LiBO2 [I-42d], interstitial H by r2SCAN meta-GGA -> volume change on inserting one H atom 17.0 Å^3, change in the cell's net magnetic moment due to a single hydrogen interstitial 1 Bohr magnetons